Computed values

rhombohedral Y₄IrAg₃ [R-3m] by r2SCAN meta-GGA => minimum Y–Ir interatomic distance 2.91 Å, minimum Y–Ag interatomic distance 3.01 Å
rhombohedral La₃MgZn₈ [R3m] by r2SCAN meta-GGA => shortest Zn–Zn distance 2.72 Å, minimum Mg–Zn interatomic distance 3.17 Å, minimum La–Zn interatomic distance 3.19 Å